First-principles data

rock salt RbF (Fm-3m, no. 225) by r2SCAN => unit cell volume 179.0 Å³, number of formula units Z 4
ScHfIrCo (F-43m) by MACE-MPA-0 (machine-learned potential) => cell volume V (16 atoms) 263.8 Å³